DFT results

TlCu(SO4)(OH) (space group P21/m) was studied in r2SCAN+U+rVV10, where its Tl 6s orbital occupancy per atom equals 1.8, its normalized first moment of the occupied Tl 6s projected density of states about the VBM equals -2.42 eV, its Tl 6p orbital occupancy per atom equals 0.6, its normalized first moment of the occupied Tl 6p projected density of states about the VBM equals -3.65 eV, its Cu 3d orbital occupancy per atom equals 9.2 and its normalized first moment of the occupied Cu 3d projected density of states about the VBM equals -3.19 eV.
Within r2SCAN+rVV10, Au4In2Bi3 (space group C2/m) is found to have an Au 5d orbital occupancy per atom of 9.6, a barycentre of the filled part of the Au 5d band referenced to the Fermi energy of -4.87 eV, an In 5s orbital occupancy per atom of 1.4, a barycentre of the filled part of the In 5s band referenced to the Fermi energy of -5.48 eV, an In 5p orbital occupancy per atom of 2.0 and a barycentre of the filled part of the In 5p band referenced to the Fermi energy of -3.72 eV.